First-principles data

1. Ti-Rh-Ir compound Ti2RhIr [Cmmm]: r2SCAN wavelength (dip in reflectance) 520 nm, reflectance (dip in reflectance) 51 %
2. copper gallium germanide Cu4GaGe [Imma]: r2SCAN wavelength (dip in reflectance) 500 nm, reflectance (dip in reflectance) 57 %
3. BaGd2Mn2O7 [P42/mnm]: r2SCAN+U wavelength (dip in reflectance) 480 nm, reflectance (dip in reflectance) 8 %
4. Ba-Rh-Sn compound BaRhSn3 [I4mm]: r2SCAN wavelength (dip in reflectance) 560 nm, reflectance (dip in reflectance) 47 %
5. platinum rhodium selenide PtRh3Se8 [C2/m]: r2SCAN+rVV10 wavelength (dip in reflectance) 740 nm, reflectance (dip in reflectance) 45 %
6. Sr-Ac-Ga compound SrAcGa3 [Cmcm]: r2SCAN wavelength (dip in reflectance) 490 nm, reflectance (dip in reflectance) 43 %
7. Ca3Zn4P2 [P-62m]: r2SCAN wavelength (dip in reflectance) 520 nm, reflectance (dip in reflectance) 44 %
8. Hf-Zr compound HfZr [P-6m2]: r2SCAN wavelength (dip in reflectance) 700 nm, reflectance (dip in reflectance) 56 %
9. Ca-Pd compound CaPd2 [P63/mmc]: r2SCAN wavelength (dip in reflectance) 480 nm, reflectance (dip in reflectance) 50 %
10. barium calcium palladium boride BaCaPd8B2 [P6/mmm]: r2SCAN wavelength (dip in reflectance) 650 nm, reflectance (dip in reflectance) 49 %